Crystal, Space group, Functional, Result
Al₃InN₄ (aluminum indium nitride), No. 12, PBE, unit-cell volume 154.5 Å³; number of formula units Z 2
MgBAsO₅, No. 152, PBEsol, unit cell volume 248.0 Å³; number of formula units Z 3
Pb4HgSe5, I4/mmm, GFN1-xTB (tight binding), volume of the unit cell (20 atoms) 509.5 Å³
Mo₃Fe₂CoB₃ (molybdenum iron cobalt boride), No. 38, MACE-MPA-0 (machine-learned potential), volume of the conventional unit cell (18 atoms) 183.4 Å³